Simulation summary

- Ba6Tl5 (space group Immm): r2SCAN meta-GGA 5p-projected electron count per Ba site in the occupied bands 6.0, centre of gravity of the occupied Ba 5p states with respect to the Fermi energy -14.50 eV, 6s-projected electron count per Tl site in the occupied bands 1.8, centre of gravity of the occupied Tl 6s states with respect to the Fermi energy -6.41 eV, 6p-projected electron count per Tl site in the occupied bands 2.7, centre of gravity of the occupied Tl 6p states with respect to the Fermi energy -1.12 eV
- NiPd5Se8 (space group F-43m): r2SCAN meta-GGA 3d-projected electron count per Ni site in the occupied bands 8.8, centre of gravity of the occupied Ni 3d states with respect to the Fermi energy -1.76 eV, 4d-projected electron count per Pd site in the occupied bands 8.8, centre of gravity of the occupied Pd 4d states with respect to the Fermi energy -3.80 eV, 4p-projected electron count per Se site in the occupied bands 4.4, centre of gravity of the occupied Se 4p states with respect to the Fermi energy -3.91 eV